First-principles data

Boltzmann equation in r2SCAN predicts that CaC2-type BaO2 has a mean phonon Γ/ω (r2SCAN, 300 K) of 14.6 %.